Calculated properties

Within r2SCAN+U+rVV10, rhombohedral RbMnBrCl2 (No. 166) is found to have a computed bandgap energy of 4.35 eV. Within r2SCAN+U, rhombohedral CaMn3(CO3)4 (No. 155) is found to have a density of states effective mass for electrons of 2.5 m_0, a CB effective density of states at room temperature of 9.7e+19 cm^-3, a splitting between the lowest CB and the next like-spin CB of 0.06 eV, an effective mass (holes) of 8.0 m_0, a m*_DOS,h of 9.1 m_0 and a hole effective density of states (Nv) at room temperature of 6.9e+20 cm^-3. CaPdO3 (P6322) was studied in DFT (PBEsol), where its lowest zone-centre optic mode frequency (negative when imaginary) equals 103.3 cm⁻¹, its average ε∞ equals 5.497, its Tr(κL)/3 at room temperature equals 18.93 W/mK, its κL perpendicular to c at room temperature equals 5.949 W/mK, its c-axis κ_lat at room temperature equals 44.88 W/mK and its directionally averaged lattice thermal conductivity at room temperature without isotope scattering equals 19.47 W/mK. Electrons in BaCu2SnSeS3 (P1) was studied in r2SCAN + SOC, where its Seebeck coefficient at 600 K and a carrier concentration of 1e+18 cm⁻³ equals -442 μV/K, its Seebeck coefficient at 600 K and a carrier concentration of 1e+19 cm⁻³ equals -250 μV/K, its Seebeck coefficient at 600 K and a carrier concentration of 1e+20 cm⁻³ equals -100 μV/K and its Seebeck coefficient at 600 K and a carrier concentration of 1e+21 cm⁻³ equals -49 μV/K. Within r2SCAN+rVV10 and r2SCAN, orthorhombic TlAgTeO3 (No. 45) is found to have a second-order elastic constant C44 of 8.2 GPa, a second-order elastic constant C55 of 14.9 GPa and a second-order elastic constant C66 of 8.7 GPa. rhombohedral CrS2(0001) (No. 160) (terminated by S over Cr, from the bulk band edges) was studied in r2SCAN+rVV10, where its surface EA equals 5.66 eV. Within DFT (r2SCAN), tetragonal Ti2Co5GaB2 (No. 127) is found to have a Ga 4p PDOS per atom integrated over occupied states of 2.6, a gallium 4p band centre (filled states only, Fermi level at zero) of -4.03 eV, a B 2p PDOS per atom integrated over occupied states of 2.7 and a boron 2p band centre (filled states only, Fermi level at zero) of -4.69 eV. monoclinic InAl (No. 11) was studied in DFT (r2SCAN), where its volume per atom equals 21.2 Å³ per atom. Within r2SCAN+rVV10, the (001) surface of DyCl3 (Cmcm) (ending in Cl over DyCl) is found to have a γ_surf of 0.27 J m-2. Within DFT (r2SCAN), tetragonal MgTiN2 (No. 141) is found to have a mn* parallel to the (001) plane of 0.23 m_0 and an effective mass of electrons along the crystallographic c axis of 2.3 m_0. Within DFT (r2SCAN), tetragonal MnPd4Pt4 (No. 139) is found to have a net spin moment of 0.72 Bohr magnetons per atom. Within r2SCAN + SOC, potassium rhodizonate (KC3O3) (remark: The undoped crystal's own electrons and holes change the coefficient by 10 μV/K or more up to 10¹⁸ per cm³ at 900 K, and the second set's often at heavier doping and lower temperature too. Those values hang on the gap, and on giving electrons and holes the same relaxation time. r2SCAN usually makes a gap too narrow. HSE06 gives these bands a gap of 1.79 eV; The holes are so heavy that they may hop rather than move in bands, which the calculation assumes) is found to have a σ/τ at zero doping and T = 900 K of 0.0019 ×10¹⁸ per Ω m s. Within hybrid DFT (HSE06), In on Sn's site in half-Heusler HfNiSn (F-43m) is found to have a charge-state transition level (0/−) referenced to the VBM of 0.03 eV and a charge-state transition level (0/−) under the CBM of 0.43 eV. Within DFT (r2SCAN), orthorhombic Nb12InAl3 (No. 47) is found to have an electric field gradient Vzz at In of -1.32 ×10²¹ V/m², an asymmetry parameter of the electric field gradient at In of 0.84, an In NQCC (absolute value) of 24.7 MHz and a highest pure quadrupole resonance frequency of indium of 3.88 MHz. Within r2SCAN+rVV10 with HSE06 band edges, a Va(Sc) center in orthorhombic BaSc2Te4 (No. 62) (4c site (0.06, 0.25, 0.39), most favorable growth conditions for this defect) (remark: further charges may be stable) is found to have a defect formation energy of the +1 charge state for EF at the valence band edge of 1.89 eV, a defect formation energy of the -1 charge state for EF at the valence band edge of 2.15 eV, a defect formation energy of the -2 charge state for EF at the valence band edge of 2.42 eV and a defect formation energy of the -3 charge state for EF at the valence band edge of 2.81 eV. Within r2SCAN+rVV10, cubic AgBi5Te8 (No. 216) is found to have a single-axis rms displacement u_rms (Ag, 0 K) of 0.054 Å, a single-axis rms displacement u_rms (Bi, 0 K) of 0.043 Å and a single-axis rms displacement u_rms (Te, 0 K) of 0.046 Å.